Simulation summary

[r2SCAN+rVV10] zirconium monosilicide (ZrSi) [Cmmm], lattice parameters set to TiSi values: density of states within about 0.2 eV of the Fermi level = 0.308 states/eV per atom, mean Fermi velocity = 8.205 10⁵ m/s
[HSEsol] ordered V2In0.5Ga0.5C [P-6m2]: density of states within about 0.2 eV of the Fermi level = 0.453 states/eV per atom
[r²SCAN] ZnCuPdLa [R3m], biaxially strained by -1.5% in the (0001) plane, cell otherwise fixed: density of states within about 0.2 eV of the Fermi level = 0.572 states/eV per atom, mean Fermi velocity = 5.176 10⁵ m/s, energy relative to the unstrained cell = 5.608 meV/atom, mean in-plane stress, positive in tension = -3.111 GPa
[r2SCAN+rVV10] SnHfZrTe6 [P3m1]: density of states within about 0.2 eV of the Fermi level = 0.217 states/eV per atom, shear modulus (Hill average) = 16.03 GPa, Young's modulus (Hill average) = 40.11 GPa, elastic constant C11 = 77.72 GPa, elastic constant C12 = 21.67 GPa, elastic constant C13 = 10.93 GPa
[r2SCAN+D3(BJ)-ATM] W4VTa3 [Cmmm]: density of states within about 0.2 eV of the Fermi level = 0.796 states/eV per atom
[HSE06] PtOs4Hf [F-43m]: density of states within about 0.2 eV of the Fermi level = 1.106 states/eV per atom
[LDA] Rh3ReCa2 [R-3m]: density of states within about 0.2 eV of the Fermi level = 0.542 states/eV per atom
[PBEsol] Hf4TiN4 [I4/m]: density of states within about 0.2 eV of the Fermi level = 0.462 states/eV per atom, shear modulus (Hill average) = 135.1 GPa, Young's modulus (Hill average) = 341.4 GPa, elastic constant C11 = 419.5 GPa, elastic constant C12 = 144.9 GPa, elastic constant C13 = 141.0 GPa
[HSE06] lanthanum antimonide (LaSb) [P4/mmm], lattice parameters set to PuSb values (remark: doubtful: it relaxed to a cell whose proportions differ from the given one's by over 8%): density of states within about 0.2 eV of the Fermi level = 0.647 states/eV per atom, mean Fermi velocity = 4.027 10⁵ m/s
[HSE12] cubic Laves phase Co2Ti, ε_biax = +1% in the (110) plane: density of states within about 0.2 eV of the Fermi level = 0.663 states/eV per atom, energy relative to the unstrained cell = -5.093 meV/atom, mean in-plane stress, positive in tension = 1.941 GPa
[vdW-DF3-opt1] ZrPtSe2Te2 [P-3m1]: density of states within about 0.2 eV of the Fermi level = 0.322 states/eV per atom
[PBEsol] Ti2IrO5 [C2/m], (001) surface, 9.7 Å film: density of states within about 0.2 eV of the Fermi level = 0.465 states/eV per atom, spin polarisation near the Fermi level = 93.01 %, largest spin moment on one atom = 0.484 μB